Computed values

CaLa2H8 in Immm by DFT-r2SCAN => electric field gradient Vzz at Ca 1.60 ×10²¹ V/m², EFG asymmetry parameter η at the Ca site 0.07, magnitude of e²qQ/h at the Ca site 1.58 MHz, highest NQR transition frequency for Ca 0.339 MHz, electric field gradient Vzz at La -5.38 ×10²¹ V/m², EFG asymmetry parameter η at the La site 0.43
Na₂SrIrO₄ in I4̄m2 by DFT-r2SCAN => electric field gradient Vzz at Sr -1.69 ×10²¹ V/m², EFG asymmetry parameter η at the Sr site 0.03, magnitude of e²qQ/h at the Sr site 12.5 MHz, highest NQR transition frequency for Sr 2.08 MHz, electric field gradient Vzz at O -5.99 ×10²¹ V/m²
Nb₂FeCo₃ in P6₃/mmc by DFT-r2SCAN => electric field gradient Vzz at Co 3.45 ×10²¹ V/m², EFG asymmetry parameter η at the Co site 0.51, magnitude of e²qQ/h at the Co site 35.0 MHz, highest NQR transition frequency for Co 7.31 MHz
ScZr₃Al₈ in P3m1 by DFT-r2SCAN => electric field gradient Vzz at Sc -0.91 ×10²¹ V/m², EFG asymmetry parameter η at the Sc site 0.00, magnitude of e²qQ/h at the Sc site 4.84 MHz, highest NQR transition frequency for Sc 1.04 MHz
LaBi₂O₄Cl in P4/mmm by DFT-r2SCAN => electric field gradient Vzz at La -13.2 ×10²¹ V/m², EFG asymmetry parameter η at the La site 0.00, magnitude of e²qQ/h at the La site 65.5 MHz, highest NQR transition frequency for La 14.0 MHz, electric field gradient Vzz at Bi -19.9 ×10²¹ V/m², EFG asymmetry parameter η at the Bi site 0.00
PdRh₂Te₆ in P3̄1m by r2SCAN+rVV10 => electric field gradient Vzz at Pd 1.76 ×10²¹ V/m², EFG asymmetry parameter η at the Pd site 0.00, magnitude of e²qQ/h at the Pd site 28.1 MHz, highest NQR transition frequency for Pd 8.44 MHz, electric field gradient Vzz at Rh 2.44 ×10²¹ V/m², EFG asymmetry parameter η at the Rh site 0.00
YIrCuGe₂ in I4̄m2 by DFT-r2SCAN => electric field gradient Vzz at Ge -5.94 ×10²¹ V/m², EFG asymmetry parameter η at the Ge site 0.58, magnitude of e²qQ/h at the Ge site 28.2 MHz, highest NQR transition frequency for Ge 4.56 MHz
YbRe3O12 in P63/m by DFT-r2SCAN => electric field gradient Vzz at Re -3.76 ×10²¹ V/m², EFG asymmetry parameter η at the Re site 0.04, magnitude of e²qQ/h at the Re site 176 MHz, highest NQR transition frequency for Re 52.9 MHz
Sr₂MnPt₄Si₃ in P4̄m2 by DFT-r2SCAN => electric field gradient Vzz at Sr 2.31 ×10²¹ V/m², EFG asymmetry parameter η at the Sr site 0.43, magnitude of e²qQ/h at the Sr site 17.0 MHz, highest NQR transition frequency for Sr 2.79 MHz, electric field gradient Vzz at Mn 3.82 ×10²¹ V/m², EFG asymmetry parameter η at the Mn site 0.00
WTeBr9 in P21/m by r2SCAN+U+rVV10 => electric field gradient Vzz at W 27.3 ×10²¹ V/m², EFG asymmetry parameter η at the W site 0.10, electric field gradient Vzz at Te -11.9 ×10²¹ V/m², EFG asymmetry parameter η at the Te site 0.02
KBi₂Cl₇ in P1̄ by r2SCAN+rVV10 => electric field gradient Vzz at K -0.56 ×10²¹ V/m², EFG asymmetry parameter η at the K site 0.58, magnitude of e²qQ/h at the K site 0.818 MHz, highest NQR transition frequency for K 0.431 MHz
K₅OCl in C2/c by r2SCAN+rVV10 => electric field gradient Vzz at O -0.83 ×10²¹ V/m², EFG asymmetry parameter η at the O site 0.54, magnitude of e²qQ/h at the O site 0.514 MHz, highest NQR transition frequency for O 0.147 MHz, electric field gradient Vzz at Cl -1.04 ×10²¹ V/m², EFG asymmetry parameter η at the Cl site 0.59
YRuGe in Pnma by DFT-r2SCAN => electric field gradient Vzz at Ge 5.64 ×10²¹ V/m², EFG asymmetry parameter η at the Ge site 0.13, magnitude of e²qQ/h at the Ge site 26.7 MHz, highest NQR transition frequency for Ge 4.45 MHz
Ti₂Pt₃Al in Cmmm by DFT-r2SCAN => electric field gradient Vzz at Al -0.37 ×10²¹ V/m², EFG asymmetry parameter η at the Al site 0.90, magnitude of e²qQ/h at the Al site 1.32 MHz, highest NQR transition frequency for Al 0.354 MHz
LaYTeS in R3m by r2SCAN+rVV10 => electric field gradient Vzz at La -1.17 ×10²¹ V/m², EFG asymmetry parameter η at the La site 0.00, magnitude of e²qQ/h at the La site 5.83 MHz, highest NQR transition frequency for La 1.25 MHz, electric field gradient Vzz at Y -0.86 ×10²¹ V/m², EFG asymmetry parameter η at the Y site 0.00
CuAgIn in Pnma by DFT-r2SCAN => electric field gradient Vzz at Cu -1.91 ×10²¹ V/m², EFG asymmetry parameter η at the Cu site 0.19, magnitude of e²qQ/h at the Cu site 10.2 MHz, highest NQR transition frequency for Cu 5.12 MHz, electric field gradient Vzz at Ag 3.89 ×10²¹ V/m², EFG asymmetry parameter η at the Ag site 0.67